First-principles data

When AlMo (Fd-3m) is calculated with r²SCAN, the unscreened plasma energy of free electrons is 3.55 eV, the lowest plasmon is 19.78 eV, the plasmonic quality −ε1/ε2 at 633 nm is 0.37, the sunlight absorbed by an opaque piece is 40 %, the daylight through a 10 nm film is 29 % and the mean interband ε2 from 800 to 2500 nm is 54. When Ga2Pd3La2 (Cmcm) is calculated with r²SCAN, the unscreened plasma energy of free electrons is 2.91 eV, the least unscreened plasma energy over polarisations is 2.42 eV, the lowest plasmon is 12.55 eV, the plasmonic quality −ε1/ε2 at 633 nm is 0.14, the sunlight absorbed by an opaque piece is 43 % and the daylight through a 10 nm film is 30 %. We ran r²SCAN on PdSi2 (Cmce) and found that its unscreened plasma energy of free electrons is 4.93 eV, its least unscreened plasma energy over polarisations is 3.85 eV, its lowest plasmon is 19.99 eV, its sunlight absorbed by an opaque piece is 44 %, its daylight through a 10 nm film is 22 % and its width of hyperbolic range is 0.00 eV. When Al2Pd3Zr3 (P63/mcm) is calculated with r²SCAN, the unscreened plasma energy of free electrons is 2.84 eV, the least unscreened plasma energy over polarisations is 2.25 eV, the lowest plasmon is 15.45 eV, the sunlight absorbed by an opaque piece is 42 %, the daylight through a 10 nm film is 19 % and the width of hyperbolic range is 0.00 eV. When CaAgAu2Ga (I-4m2) is calculated with r²SCAN, the unscreened plasma energy of free electrons is 5.61 eV, the lowest plasmon is 9.90 eV, the plasmonic quality −ε1/ε2 at 633 nm is 1.4, the sunlight absorbed by an opaque piece is 28 %, the daylight through a 10 nm film is 36 % and the width of hyperbolic range is 0.00 eV. When CdCu2Zr (Fm-3m) is calculated with r²SCAN, the unscreened plasma energy of free electrons is 4.33 eV, the lowest plasmon is 12.70 eV, the plasmonic quality −ε1/ε2 at 633 nm is 0.12, the sunlight absorbed by an opaque piece is 48 %, the daylight through a 10 nm film is 39 % and the mean interband ε2 from 800 to 2500 nm is 27. When Sr2ZrPt7Ge3 (I-4m2) is calculated with r²SCAN, the unscreened plasma energy of free electrons is 2.93 eV, the least unscreened plasma energy over polarisations is 1.51 eV, the lowest plasmon is 13.62 eV, the sunlight absorbed by an opaque piece is 44 %, the daylight through a 10 nm film is 20 % and the width of hyperbolic range is 0.00 eV. We ran r²SCAN on Ga9ZnY2 (P4/mmm) and found that its unscreened plasma energy of free electrons is 5.27 eV, its least unscreened plasma energy over polarisations is 4.34 eV, its lowest plasmon is 14.04 eV, its plasmonic quality −ε1/ε2 at 633 nm is 0.63, its sunlight absorbed by an opaque piece is 23 % and its daylight through a 10 nm film is 9 %. We ran r²SCAN on InAu6CuBa2 (C2/m) and found that its unscreened plasma energy of free electrons is 3.66 eV, its least unscreened plasma energy over polarisations is 2.49 eV, its lowest plasmon is 7.83 eV, its plasmonic quality −ε1/ε2 at 633 nm is 0.47, its sunlight absorbed by an opaque piece is 40 % and its daylight through a 10 nm film is 35 %. When Ga3Pt4La2P (P-4m2) is calculated with r²SCAN, the unscreened plasma energy of free electrons is 4.00 eV, the least unscreened plasma energy over polarisations is 1.72 eV, the lowest plasmon is 12.56 eV, the plasmonic quality −ε1/ε2 at 633 nm is 0.33, the sunlight absorbed by an opaque piece is 41 % and the daylight through a 10 nm film is 34 %. We ran r²SCAN on CoNi2S4 (Imma) and found that its unscreened plasma energy of free electrons is 3.00 eV, its least unscreened plasma energy over polarisations is 2.94 eV, its lowest plasmon is 22.19 eV, its sunlight absorbed by an opaque piece is 47 %, its daylight through a 10 nm film is 26 % and its width of hyperbolic range is 0.00 eV. When Ag2MgSr2 (P4/mbm) is calculated with r²SCAN, the unscreened plasma energy of free electrons is 4.28 eV, the least unscreened plasma energy over polarisations is 3.90 eV, the lowest plasmon is 4.69 eV, the width of clear window above plasmon is 0.00 eV, the plasmonic quality −ε1/ε2 at 633 nm is 1.7 and the sunlight absorbed by an opaque piece is 28 %. When Pd4Ca3Sb4 (Immm) is calculated with r²SCAN, the unscreened plasma energy of free electrons is 3.36 eV, the least unscreened plasma energy over polarisations is 2.48 eV, the lowest plasmon is 13.55 eV, the sunlight absorbed by an opaque piece is 56 %, the daylight through a 10 nm film is 42 % and the width of hyperbolic range is 0.00 eV. We ran r²SCAN on CrCoRh2 (Pmmm) and found that its unscreened plasma energy of free electrons is 4.64 eV, its least unscreened plasma energy over polarisations is 4.46 eV, its lowest plasmon is 9.93 eV, its plasmonic quality −ε1/ε2 at 633 nm is 0.38, its sunlight absorbed by an opaque piece is 30 % and its daylight through a 10 nm film is 15 %. When Sn3GaPt12 (P4/mmm) is calculated with r²SCAN, the unscreened plasma energy of free electrons is 2.09 eV, the least unscreened plasma energy over polarisations is 1.42 eV, the lowest plasmon is 22.48 eV, the sunlight absorbed by an opaque piece is 42 %, the daylight through a 10 nm film is 10 % and the width of hyperbolic range is 0.00 eV. We ran r²SCAN on Ca2Pd6Sb3 (P-62m) and found that its unscreened plasma energy of free electrons is 2.98 eV, its least unscreened plasma energy over polarisations is 2.77 eV, its lowest plasmon is 11.11 eV, its plasmonic quality −ε1/ε2 at 633 nm is 0.01, its sunlight absorbed by an opaque piece is 44 % and its daylight through a 10 nm film is 25 %. When NiSrAs (P63/mmc) is calculated with r²SCAN, the unscreened plasma energy of free electrons is 4.14 eV, the least unscreened plasma energy over polarisations is 0.92 eV, the lowest plasmon is 13.84 eV, the sunlight absorbed by an opaque piece is 50 % and the width of hyperbolic range is 0.36 eV. We ran r²SCAN on Rh4LaB4 (P42/n) and found that its unscreened plasma energy of free electrons is 2.32 eV, its least unscreened plasma energy over polarisations is 1.74 eV, its lowest plasmon is 16.01 eV, its sunlight absorbed by an opaque piece is 48 %, its daylight through a 10 nm film is 23 % and its width of hyperbolic range is 0.00 eV. We ran r²SCAN on PtPd6Ti (P4/mmm) and found that its unscreened plasma energy of free electrons is 4.14 eV, its least unscreened plasma energy over polarisations is 3.90 eV, its lowest plasmon is 8.30 eV, its plasmonic quality −ε1/ε2 at 633 nm is 0.42, its sunlight absorbed by an opaque piece is 31 % and its daylight through a 10 nm film is 13 %. We ran r²SCAN on Ga5RhLi (P4/mmm) and found that its unscreened plasma energy of free electrons is 5.86 eV, its least unscreened plasma energy over polarisations is 5.62 eV, its lowest plasmon is 14.78 eV, its plasmonic quality −ε1/ε2 at 633 nm is 0.33, its sunlight absorbed by an opaque piece is 31 % and its daylight through a 10 nm film is 18 %. When NiFe (P63/mmc) is calculated with r²SCAN, the unscreened plasma energy of free electrons is 6.74 eV, the least unscreened plasma energy over polarisations is 6.24 eV, the lowest plasmon is 9.77 eV, the plasmonic quality −ε1/ε2 at 633 nm is 0.33, the sunlight absorbed by an opaque piece is 33 % and the daylight through a 10 nm film is 21 %. We ran r²SCAN on La3MgCo (Pm-3m) and found that its unscreened plasma energy of free electrons is 4.34 eV, its lowest plasmon is 10.18 eV, its plasmonic quality −ε1/ε2 at 633 nm is 0.16, its sunlight absorbed by an opaque piece is 38 %, its daylight through a 10 nm film is 31 % and its mean interband ε2 from 800 to 2500 nm is 31. When Zr2Sc (P6/mmm) is calculated with r²SCAN, the unscreened plasma energy of free electrons is 3.92 eV, the least unscreened plasma energy over polarisations is 3.45 eV, the lowest plasmon is 8.38 eV, the sunlight absorbed by an opaque piece is 42 %, the daylight through a 10 nm film is 17 % and the width of hyperbolic range is 0.00 eV. We ran r2SCAN+U on Ni4Cu3LaO12 (Im-3) and found that its unscreened plasma energy of free electrons is 2.45 eV, its sunlight absorbed by an opaque piece is 62 %, its daylight through a 10 nm film is 57 % and its mean interband ε2 from 800 to 2500 nm is 14. We ran r²SCAN on NiTi2N (Cmcm) and found that its unscreened plasma energy of free electrons is 3.57 eV, its least unscreened plasma energy over polarisations is 3.24 eV, its lowest plasmon is 13.48 eV, its sunlight absorbed by an opaque piece is 43 %, its daylight through a 10 nm film is 19 % and its width of hyperbolic range is 0.00 eV. We ran r²SCAN on Sc3N2S (P63/mmc) and found that its unscreened plasma energy of free electrons is 3.49 eV, its least unscreened plasma energy over polarisations is 0.67 eV, its lowest plasmon is 14.38 eV, its interband onset is 0.81 eV, its plasmonic quality −ε1/ε2 at 633 nm is 0.35 and its sunlight absorbed by an opaque piece is 60 %. When Au2Cu2Mg (C2/m) is calculated with r²SCAN, the unscreened plasma energy of free electrons is 8.00 eV, the least unscreened plasma energy over polarisations is 7.76 eV, the plasmonic quality −ε1/ε2 at 633 nm is 2.5, the sunlight absorbed by an opaque piece is 22 %, the daylight through a 10 nm film is 46 % and the width of hyperbolic range is 0.00 eV. When Al8Rh2Mo (Immm) is calculated with r²SCAN, the unscreened plasma energy of free electrons is 2.91 eV, the least unscreened plasma energy over polarisations is 1.54 eV, the lowest plasmon is 18.45 eV, the sunlight absorbed by an opaque piece is 53 %, the daylight through a 10 nm film is 27 % and the width of hyperbolic range is 0.18 eV. When In5Au2Sr (Immm) is calculated with r²SCAN, the unscreened plasma energy of free electrons is 4.88 eV, the least unscreened plasma energy over polarisations is 4.47 eV, the lowest plasmon is 11.00 eV, the plasmonic quality −ε1/ε2 at 633 nm is 0.62, the sunlight absorbed by an opaque piece is 29 % and the daylight through a 10 nm film is 16 %. When ZrNiAs (P-6m2) is calculated with r²SCAN, the unscreened plasma energy of free electrons is 4.19 eV, the least unscreened plasma energy over polarisations is 4.02 eV, the lowest plasmon is 17.47 eV, the sunlight absorbed by an opaque piece is 52 %, the daylight through a 10 nm film is 28 % and the width of hyperbolic range is 0.00 eV. We ran r²SCAN on Co4MoHf (F-43m) and found that its unscreened plasma energy of free electrons is 2.61 eV, its lowest plasmon is 9.40 eV, its plasmonic quality −ε1/ε2 at 633 nm is 0.09, its sunlight absorbed by an opaque piece is 35 %, its daylight through a 10 nm film is 17 % and its mean interband ε2 from 800 to 2500 nm is 68. When Al3InPd4 (R3) is calculated with r²SCAN, the unscreened plasma energy of free electrons is 4.46 eV, the lowest plasmon is 16.83 eV, the plasmonic quality −ε1/ε2 at 633 nm is 0.21, the sunlight absorbed by an opaque piece is 42 %, the daylight through a 10 nm film is 29 % and the width of hyperbolic range is 0.00 eV.